Zn$_2$GeSiP$_4$ in I-4, Li dopant on a Zn site (Li$_{Zn}$), 2c site at fractional coordinates (0, 0.5, 0.25), growth optimized for forming this defect
functional: r2SCAN with HSE06 band edges
formation energy with Fermi level in mid gap: 0.42 eV

BeSiAsP in I2$_1$2$_1$2$_1$, Be-on-Si antisite defect (Be$_{Si}$), growth conditions giving the lowest defect formation energy
functional: r2SCAN with HSE06 band edges
remark: further charges may be stable
formation energy with Fermi level in mid gap: 0.89 eV

Mg$_4$TeSe$_2$S in P-4m2, N dopant on a S site (N$_{S}$), growth conditions giving the lowest defect formation energy
functional: r2SCAN+rVV10 with HSE06 band edges
remark: further charges may be stable
formation energy with Fermi level in mid gap: 1.08 eV

strontium hafnium tin oxide (Sr$_4$Hf$_3$SnO$_{12}$) in P-1, F dopant on an O site (F$_{O}$), 2i site at (0.29, 0.78, 0.03), under the growth conditions most favorable for the defect
functional: r2SCAN with HSE06 band edges
remark: further charges may be stable
formation energy with Fermi level in mid gap: 0.42 eV

LaHPo in P-6m2, H self-interstitial (H$_{i}$), growth conditions giving the lowest defect formation energy
functional: r2SCAN with HSE06 band edges
formation energy with Fermi level in mid gap: 1.19 eV

RbBSe$_3$ in P2$_1$/c, Cl dopant on a Se site (Cl$_{Se}$), 4e (0.04, 0.69, 0.86), under optimal growth conditions for forming this defect
functional: r2SCAN+rVV10 with HSE06 band edges
formation energy with Fermi level in mid gap: 1.40 eV

Ti$_2$Rh$_2$SbAs in Pm, As vacancy (V$_{As}$), Wyckoff position 1b at (0.62, 0.5, 0.37), most favourable chemical potential limit for the defect
functional: r2SCAN with HSE06 band edges
remark: further charges may be stable
formation energy with Fermi level in mid gap: 3.50 eV

calcium monophosphide (CaP) in P-62m, As dopant on a P site (As$_{P}$), 4h site at (1/3, 2/3, 0.2), under growth conditions most favorable to the defect
functional: r2SCAN with HSE06 band edges
formation energy with Fermi level in mid gap: 0.21 eV

bismuth ruthenium selenide (BiRuSe) in P2$_1$/c, As dopant on a Se site (As$_{Se}$), growth conditions giving the lowest defect formation energy
functional: r2SCAN with HSE06 band edges
formation energy with Fermi level in mid gap: 0.30 eV

delafossite AgRhO2 in R-3m, F on O's site, in the growth that favours it most
functional: r2SCAN with HSE06 band edges
remark: further charges may be stable
formation energy with Fermi level in mid gap: 1.34 eV

GaPSeS$_3$ in P1, Ga vacancy (V$_{Ga}$), growth conditions giving the lowest defect formation energy
functional: r2SCAN with HSE06 band edges
remark: further charges may be stable
formation energy with Fermi level in mid gap: 1.59 eV

BiSnBS$_4$ in P2$_1$, Be dopant on a B site (Be$_{B}$), growth conditions giving the lowest defect formation energy
functional: r2SCAN+rVV10 with HSE06 band edges
remark: further charges may be stable
formation energy with Fermi level in mid gap: 1.01 eV

ordered W$_{0.875}$Mo$_{0.125}$Se$_2$ in P-6m2, Se vacancy (V$_{Se}$), 6n site at (0.5, 0.5, 0.37), growth conditions most favorable to the defect
functional: r2SCAN+rVV10 with HSE06 band edges
formation energy with Fermi level in mid gap: 2.12 eV

ScGeSbO$_6$ in P4$_2$nm, Sb-on-Ge antisite defect (Sb$_{Ge}$), growth conditions giving the lowest defect formation energy
functional: r2SCAN with HSE06 band edges
remark: further charges may be stable
formation energy with Fermi level in mid gap: -0.76 eV

CaGe$_2$O$_5$ in Pbam, Ge-on-Ca antisite defect (Ge$_{Ca}$), growth conditions giving the lowest defect formation energy
functional: r2SCAN with HSE06 band edges
formation energy with Fermi level in mid gap: 0.45 eV

bixbyite scandium oxide, N dopant on an O site (N$_{O}$), growth conditions giving the lowest defect formation energy
functional: r2SCAN with HSE06 band edges
remark: further charges may be stable
formation energy with Fermi level in mid gap: 1.69 eV

Cd$_2$(SO$_4$)(OH)$_2$ in C2/c, F dopant on an O site (F$_{O}$), Wyckoff site 8f, x = 0.18, y = 0.13, z = 0.8, optimal growth conditions for forming this defect
functional: r2SCAN with HSE06 band edges
formation energy with Fermi level in mid gap: 0.41 eV

CaMg$_3$GeN$_4$ in Cm, C dopant on a N site (C$_{N}$), Wyckoff 2a, (x, y, z) = (0.14, 0, 0.54), μ$_i$ fixed by the compound's decomposition products
functional: r2SCAN with HSE06 band edges
formation energy with Fermi level in mid gap: 4.22 eV

calcium nickel oxide (Ca$_4$NiO$_6$) in R-3c, Ca self-interstitial (Ca$_{i}$), assuming phase equilibrium with the bulk decomposition products
functional: r2SCAN with HSE06 band edges
remark: further charges may be stable
formation energy with Fermi level in mid gap: 5.21 eV

dehydroxylated pyrophyllite (Al2Si4O11) in P-1, N on O's site, site 2i at 0.4 0.18 0.63, in the growth that favours it most
functional: r2SCAN+rVV10 with HSE06 band edges
formation energy with Fermi level in mid gap: 1.70 eV

ZnSiAsP in I2$_1$2$_1$2$_1$, C dopant on an As site (C$_{As}$), growth conditions giving the lowest defect formation energy
functional: r2SCAN with HSE06 band edges
formation energy with Fermi level in mid gap: 1.59 eV

wurtsalt ZnZrN$_2$ in P3m1, Zr-on-Zn antisite defect (Zr$_{Zn}$), assuming phase equilibrium with the bulk decomposition products
functional: r2SCAN with HSE06 band edges
remark: further charges may be stable
formation energy with Fermi level in mid gap: 0.84 eV

xenotime yttrium phosphate in I4$_1$/amd, S dopant on an O site (S$_{O}$), growth conditions giving the lowest defect formation energy
functional: r2SCAN with HSE06 band edges
remark: further charges may be stable
formation energy with Fermi level in mid gap: 1.91 eV

HgIn$_4$P$_4$S in R3m, Li dopant on a Hg site (Li$_{Hg}$), growth conditions giving the lowest defect formation energy
functional: r2SCAN+rVV10 with HSE06 band edges
formation energy with Fermi level in mid gap: 1.06 eV